Calculated properties

At the DFT (r2SCAN) level, orthorhombic LiH₂PO₃ (Pna2₁) shows a C44 of 14.3 GPa, a C55 of 15.9 GPa and a C66 of 18.1 GPa. At the DFT (r2SCAN) level, orthorhombic Nd₃GaO₆ (Cmc2₁) shows a C44 of 53.6 GPa, a C55 of 45.4 GPa and a C66 of 43.9 GPa. According to r2SCAN+U, triclinic ZnCrSF₅ (P1) has a C44 of 30.6 GPa, a C55 of 12.3 GPa, a C66 of 12.0 GPa, a C14 of 6.3 GPa, a C15 of 4.2 GPa and a C16 of 3.4 GPa. According to DFT (r2SCAN), orthorhombic Ca₂MnWN₄ (Pmn2₁) has a C44 of 52.9 GPa, a C55 of 46.3 GPa and a C66 of 1.7 GPa. According to DFT (r2SCAN), FeRuP4 (P2/m) has a C46 of -6.9 GPa. At the r2SCAN+rVV10 level, monoclinic C₁₀H₁₁BrO₃ (Cc) shows a C46 of 0.2 GPa. At the DFT (r2SCAN) level, tetragonal La₄CuAg (P4/mmm) shows a C11 of 67.6 GPa, a C12 of 23.8 GPa, a C13 of 27.8 GPa, a C33 of 57.7 GPa, a C44 of 23.5 GPa and a C66 of 16.6 GPa. At the DFT (r2SCAN) level, monoclinic Zn₄SiS₆ (Cc) shows a C44 of 33.8 GPa, a C55 of 33.7 GPa, a C66 of 35.1 GPa, a C15 of 1.4 GPa, a C25 of -3.0 GPa and a C35 of 4.5 GPa.